Sr2Cu0.25Pd0.75O3 (space group Immm), configurationally random alloy by DFT-r2SCAN -> mean magnitude of ms(Cu) inside atomic spheres 0.51 Bohr magnetons
Mn0.5Ni0.5TiO3 (space group R-3), configurationally random alloy by r2SCAN+U -> mean magnitude of ms(Mn) inside atomic spheres 4.12 Bohr magnetons, mean magnitude of ms(Ni) inside atomic spheres 1.70 Bohr magnetons